Computed values

Task: estimate the r2SCAN+rVV10 result for the PbS(100)/NaBr(100) interface.
Answer: work of separation 0.499 J/m², shortest distance across 2.95 Å and interface dipole 0.189 eV

Task: estimate the r2SCAN+U result for GaCoMgO4 (P4122, no. 91).
Answer: isochoric specific heat at 298 K 0.558 J/(g K)